* Mn3TiO8 [Pm]: derived from displacements and Berry phases for the dielectric response (r²SCAN+U) lowest polar vibration 146 cm⁻¹